Simulation summary

Hf2TeS6 (C2/m), interstitial Hf, in the growth that favours it most; r²SCAN+rVV10 with HSE06 band edges (remark: further charges may be stable); formation energy (charge +4, Fermi level at VBM): -3.71 eV; formation energy (charge +3, Fermi level at VBM): -2.07 eV; formation energy (charge +2, Fermi level at VBM): -0.38 eV; formation energy (charge +1, Fermi level at VBM): 1.35 eV; formation energy (charge 0, Fermi level at VBM): 3.10 eV
Na4Se3S (P3m1); r2SCAN; dNN(Se–S): 2.31 Å; minimum Se–Se interatomic distance: 2.44 Å; dNN(Na–S): 2.86 Å; dNN(Na–Se): 2.92 Å